{"compound": "(10-10) Bi2Nb3S6 surface", "space_group": "P63/mcm, no. 193", "system": "outermost layer NbS2, subsurface BiNbS2 and, on the other side, outermost layer BiNbS2, subsurface BiNbS2", "method": "r2SCAN", "averaged surface energy E_surf [J m⁻²]": 1.10, "average isotropic surface stress (positive = tensile) [N/m]": -0.1}